| Crystal | Space group | Method | Unit cell volume [Å³] | Number of formula units Z | Volume per atom [Å³] |
|---|---|---|---|---|---|
| NbZrInC | P-3m1 | r2SCAN+SOC | 136.5 | 2 | 17.06 |